Computed values

[r2SCAN+rVV10] cubic BiRhHf (F-43m, No. 216): volume = 21 Å³ per atom